Calculated properties

formula & space group & functional & result \\
\hline
Mn2Na4O5 & Fddd & r2SCAN & volume of the unit cell 1038 Å³; number of formula units Z 8; volume per atom 11.79 Å³ \\
AlF7Hf & P2_1 & r2SCAN & volume of the unit cell (18 atoms) 208.6 Å³ \\
AuClIn2S3 & R-3m & r2SCAN+rVV10 & volume of the unit cell (hexagonal axes) 961.0 Å³; number of formula units Z 6 \\
Ca2GePt & Amm2 & r2SCAN & volume of the unit cell (8 atoms) 198.7 Å³; volume per atom 24.84 Å³ \\
In4La3Rh & Im-3m & BEEF-vdW & volume of the unit cell 458.6 Å³; number of atoms in the cell 16 \\
CuInSc & P6_3/mmc & AM05 & volume of the unit cell 109.4 Å³; number of formula units Z 2 \\
Co2FePd5 & I4/mmm & HSEsol & volume of the unit cell 221.2 Å³; number of atoms in the cell 16; volume per atom 13.82 Å³ \\
CeCuOSe & P4/nmm & r2SCAN & volume of the unit cell 141.0 Å³; number of atoms in the cell 8; volume per atom 17.62 Å³ \\
Ce2O13U5 & C2 & r2SCAN+U & volume of the unit cell 592.4 Å³; number of atoms in the cell 40 \\
IrNiRu2 & Pmm2 & MACE-MPA-0 (machine-learned potential) & volume of the unit cell (Z = 1) 53.83 Å³ \\
Co4Gd3Ge4 & I-43m & r2SCAN & volume of the unit cell (Z = 2) 383.7 Å³ \\
Ga2ScTe4 & R-3m & r2SCAN+rVV10 & volume of the unit cell (hexagonal axes) 642.2 Å³; number of formula units Z 3 \\
CaGeHfO5 & C2/c & r2SCAN & volume of the unit cell 424.5 Å³; number of atoms in the cell 32 \\
Hg3IrO6 & R-3c & r2SCAN & volume of the unit cell (hexagonal axes) 933.0 Å³; number of formula units Z 6; volume per atom 15.55 Å³ \\
CrTiHfN3 & Imm2 & r2SCAN & volume of the unit cell 122.1 Å³; number of atoms in the cell 12 \\
CuGa2LiS2Se2 & C2 & r2SCAN & volume of the unit cell 331.3 Å³; number of atoms in the cell 16 \\
alpha-tungsten & - & EAM (force field) & volume of the unit cell (2 atoms) 31.70 Å³ \\
Li2NaSb2Y & P-3m1 & r2SCAN & volume of the unit cell (Z = 1) 136.9 Å³ \\
CdHg3Se3Te & R3m & PET-MAD-S 1.6 (machine-learned potential) & volume of the unit cell (hexagonal axes) 743.5 Å³; number of atoms in the cell 24 \\
Co2YZn & Pmma & PBEsol & volume of the unit cell 124.3 Å³; number of atoms in the cell 8 \\
S3SeSi2 & Cm & PET-OMAD-S+D3(BJ) (machine-learned potential) & volume of the unit cell (12 atoms) 275.3 Å³ \\
Hf5Al2N3 & R-3m & PBEsol & volume of the unit cell (hexagonal axes) 437.5 Å³; number of atoms in the cell 30 \\
HfRuPtCu & Pmmm & r2SCAN & volume of the unit cell 59.88 Å³; number of atoms in the cell 4; volume per atom 14.97 Å³ \\
As4NbTa & Cm & r2SCAN & volume of the unit cell 217.7 Å³; number of atoms in the cell 12; volume per atom 18.14 Å³ \\